Calculated properties

AgZnGaS3 in Cm, monoclinic, biaxial ε∥ = -1%, (001) plane by mBJ (remark: doubtful) => harmonic mean of the directional hole effective masses 1.390 mₑ
MgZnO2 in C2/m, monoclinic, biaxial ε∥ = -3%, (001) plane by PBEsol (remark: doubtful) => harmonic mean of the directional hole effective masses 1.061 mₑ